Calculated properties

Q: What does DFT-PBEsol give for La2Si2O7 in Fd-3m?
A: The lowest optical phonon at the zone centre (negative if imaginary) is 47.22 cm⁻¹.

Task: estimate the SOGGA result for CsHF in C2/m.
Answer: lowest optical phonon at the zone centre (negative if imaginary) 35.96 cm⁻¹, mean electronic relative permittivity 2.218 and long-wavelength refractive index (mean over directions) 1.489

Q: What does DFT-PBEsol give for CdRhPdZn in F-43m (on the lattice of MgRhPdZn)?
A: The lowest optical phonon at the zone centre (negative if imaginary) is 177.9 cm⁻¹.

Task: estimate the DFT-r2SCAN result for Cs2MoOCl5 in I4mm.
Answer: lowest optical phonon at the zone centre (negative if imaginary) 25.92 cm⁻¹

Q: What does DFT-r2SCAN give for HfNbRuZn in I4/mmm?
A: The lowest optical phonon at the zone centre (negative if imaginary) is 97.01 cm⁻¹.

Q: What does DFT-r2SCAN give for Ca2Co2BSi in Immm?
A: The lowest optical phonon at the zone centre (negative if imaginary) is 93.25 cm⁻¹.

Task: estimate the DFT-HSE06 result for WMoIrCo in Pmmm (cell parameters taken from WMoIrPt).
Answer: lowest optical phonon at the zone centre (negative if imaginary) 94.11 cm⁻¹

Task: estimate the SevenNet-l3i5 (machine-learned potential) result for ZrIrLiAl in F-43m (on the lattice of ZrIrCuAl).
Answer: lowest optical phonon at the zone centre (negative if imaginary) 109.2 cm⁻¹

Q: What does DFT-HSE06 give for L12 ZrAl3 in Pm-3m?
A: The lowest optical phonon at the zone centre (negative if imaginary) is 219.0 cm⁻¹.

Q: What does DFT-r2SCAN give for CuAu-ordered Ga0.5Al0.5As (-0.75% equibiaxial strain in (100))?
A: The lowest optical phonon at the zone centre (negative if imaginary) is 88.41 cm⁻¹, the mean lattice thermal conductivity at 300 K is 45.49 W/(m K), the lattice thermal conductivity across the c axis at 300 K is 47.51 W/(m K), the lattice thermal conductivity along the c axis at 300 K is 41.47 W/(m K) and the mean lattice thermal conductivity at 300 K with a single isotope of each element is 46.35 W/(m K).
Experiment gives unstrained Ga0.5Al0.5As (alloy, F-43m) a thermal conductivity of 11 W/(m K) (alloy).

Task: estimate the PET-MAD-S 1.6 (machine-learned potential) result for Ga2AlBSb4 in R3m.
Answer: lowest optical phonon at the zone centre (negative if imaginary) 42.99 cm⁻¹

Task: estimate the DFT-HSE06 result for D019 Zr3Al.
Answer: lowest optical phonon at the zone centre (negative if imaginary) 110.6 cm⁻¹

Task: estimate the optB88-vdW result for CaPbCl4 in P4/mmm.
Answer: lowest optical phonon at the zone centre (negative if imaginary) 39.75 cm⁻¹

Task: estimate the DFT-HSE06 result for Li4TiS4 in I-42m.
Answer: lowest optical phonon at the zone centre (negative if imaginary) 119.3 cm⁻¹

Task: estimate the DFT-r2SCAN result for VMoO2 in R-3m.
Answer: lowest optical phonon at the zone centre (negative if imaginary) 142.9 cm⁻¹

Task: estimate the EAM (force field) result for MoAu3 in R-3m (cell parameters taken from MoPd3).
Answer: lowest optical phonon at the zone centre (negative if imaginary) 44.85 cm⁻¹